{"formula": "Sn₂CuIn", "sg": "P6̄m2", "xc": "PET-OMAD-S (machine-learned potential)", "unit cell volume (Z = 1) [Å³]": 90.49}
{"formula": "RbMgTlF4", "sg": "I4mm", "xc": "PBEsol", "unit cell volume (Z = 2) [Å³]": 226.8}
{"formula": "Mg₅S₂Se₂Te", "sg": "I4̄m2", "xc": "PET-OMAD-S+D3(BJ) (machine-learned potential)", "unit cell volume [Å³]": 500.5, "number of atoms in the cell": 20}
{"formula": "BaSr3Sc2Nb2O12", "sg": "P4mm", "xc": "MACE-MPA-0 (machine-learned potential)", "unit cell volume [Å³]": 280.3, "number of atoms in the cell": 20, "volume per atom [Å³]": 14.01}
{"formula": "ReTiSe₄", "sg": "Cmmm", "xc": "OFR2", "unit cell volume (Z = 2) [Å³]": 254.4}
{"formula": "CaSiTe₃", "sg": "R3m", "xc": "rev-vdW-DF2", "unit cell volume (hexagonal axes) [Å³]": 437.6, "number of atoms in the cell": 15}
{"formula": "LiBiO2", "sg": "R-3m", "xc": "PBE", "unit cell volume (hexagonal axes, 12 atoms) [Å³]": 165.3}
{"formula": "MnP-type PtGe", "sg": "Pnma", "xc": "PBE", "unit cell volume [Å³]": 135.3, "number of formula units Z": 4}
{"formula": "Li4AuCl3", "sg": "Pm-3m", "xc": "PET-MAD-S 1.6 (machine-learned potential)", "unit cell volume (Z = 1) [Å³]": 142.4}
{"formula": "AgZn₂GaS₄", "sg": "I4̄2m", "xc": "r2SCAN", "unit cell volume [Å³]": 328.1, "number of atoms in the cell": 16, "volume per atom [Å³]": 20.51}
{"formula": "Sr4Pd4SbAs3", "sg": "Imm2", "xc": "PBEsol", "unit cell volume [Å³]": 575.1, "number of atoms in the cell": 24}
{"formula": "MgLa₃Al₂", "sg": "P4/mmm", "xc": "PET-MAD-S 1.6 (machine-learned potential)", "unit cell volume [Å³]": 174.6, "number of formula units Z": 1}
{"formula": "Li3Br2I", "sg": "I4/mmm", "xc": "MACE-MPA-0 (machine-learned potential)", "unit cell volume [Å³]": 282.1, "number of formula units Z": 2}
{"formula": "WCo₂Ni₂Si₇", "sg": "R3m", "xc": "PBEsol", "unit cell volume (hexagonal axes) [Å³]": 471.7, "number of formula units Z": 3, "volume per atom [Å³]": 13.10}
{"formula": "Ag₂GeO₄", "sg": "Fddd", "xc": "r2SCAN", "unit cell volume [Å³]": 726.3, "number of formula units Z": 8}
{"formula": "TiV₄Si₃", "sg": "I4/mcm", "xc": "r2SCAN", "unit cell volume (Z = 4) [Å³]": 423.5}
{"formula": "Pd₂PtCu₂Au₂", "sg": "C2/m", "xc": "r2SCAN", "unit cell volume (14 atoms) [Å³]": 207.8}
{"formula": "NaHgBr2", "sg": "R-3m", "xc": "PBEsol", "unit cell volume (hexagonal axes, Z = 3) [Å³]": 332.2, "volume per atom [Å³]": 27.68}
{"formula": "Mn₂FeCoNi₈", "sg": "Fmmm", "xc": "MEAM (force field)", "remark": "not the ground state", "unit cell volume [Å³]": 542.9, "number of atoms in the cell": 48}
{"formula": "Pb₃ZrTi₂O₉", "sg": "P4mm", "xc": "PBE", "unit cell volume [Å³]": 214.9, "number of formula units Z": 1}
{"formula": "B₂PBi", "sg": "R3m", "xc": "PET-OMAD-S (machine-learned potential)", "unit cell volume (hexagonal axes) [Å³]": 186.5, "number of formula units Z": 3, "volume per atom [Å³]": 15.54}
{"formula": "HfVF6", "sg": "Fm-3m", "xc": "PET-OMat-S (machine-learned potential)", "unit cell volume [Å³]": 558.6, "number of atoms in the cell": 32, "volume per atom [Å³]": 17.46}
{"formula": "Cs₂ZnSnTeSe₃", "sg": "Cm", "xc": "r2SCAN", "unit cell volume (16 atoms) [Å³]": 551.6}
{"formula": "MoMn₂B₄", "sg": "Immm", "xc": "r2SCAN", "unit cell volume (14 atoms) [Å³]": 119.6}
{"formula": "LaY₅As₆", "sg": "C2/m", "xc": "PBEsol", "unit cell volume (24 atoms) [Å³]": 589.0, "volume per atom [Å³]": 24.54}
{"formula": "Zr₅NiIn₂", "sg": "I4/mcm", "xc": "r²SCAN+rVV10", "unit cell volume (32 atoms) [Å³]": 674.2, "volume per atom [Å³]": 21.07}
{"formula": "SnWS4", "sg": "P2/m", "xc": "rev-vdW-DF2", "unit cell volume [Å³]": 126.4, "number of formula units Z": 1, "volume per atom [Å³]": 21.06}
{"formula": "YNi₂Si₂", "sg": "I4/mmm", "xc": "PBEsol", "unit cell volume (10 atoms) [Å³]": 145.5}
{"formula": "CaNb₂O₆ (calcium metaniobate)", "sg": "Pbcn", "xc": "r2SCAN", "unit cell volume (36 atoms) [Å³]": 452.5}
{"formula": "chalcopyrite AgInSe2", "sg": "I-42d", "xc": "PBEsol", "unit cell volume (Z = 4) [Å³]": 436.6}
{"formula": "NiCu₃", "sg": "Pm3̄m", "xc": "EAM (force field)", "unit cell volume [Å³]": 46.44, "number of atoms in the cell": 4}
{"formula": "PmP₂O₆Br", "sg": "P1̄", "xc": "r²SCAN+rVV10", "unit cell volume (Z = 2) [Å³]": 364.6, "volume per atom [Å³]": 18.23}